DFT results

[DFT (PBEsol)] BaIrRhCu (11-20) (space group #160), 8.7 Å thick film: net magnetic moment = 0.0 μB/atom
[DFT (r2SCAN)] MoRh2Co (space group #63) (remark: doubtful): net magnetic moment = 0.4 μB/atom
[HSEsol] CsErSe2 (space group #166) (remark: 4f moments left out): net magnetic moment = 0.0 μB/atom
[DFT (LDA)] Ta3WSi4As4 (space group #99): net magnetic moment = 0.0 μB/atom
[DFT (r2SCAN)] MgTi5Ga3 (space group #193): net magnetic moment = 0.0 μB/atom
[DFT (r2SCAN)] MnRu3Al4 (space group I4/mmm): net magnetic moment = 0.0 μB/atom
[DFT (r2SCAN)] La5PdSn2 (space group #55): net magnetic moment = 0.0 μB/atom
[DFT (r2SCAN)] Fe8Al2Si (space group #12): net magnetic moment = 1.8 μB/atom
[r2SCAN+rVV10] CaMn2Bi2 (space group #164): net magnetic moment = 0.0 μB/atom
[r2SCAN+U] K2Co(NO2)2Cl2 (space group #2): net magnetic moment = 0.0 μB/atom
[optB86b-vdW] SrBiSe2F (space group #129): net magnetic moment = 0.0 μB/atom
[DFT (r2SCAN)] Bi4MgO9 (space group #13): net magnetic moment = 0.0 μB/atom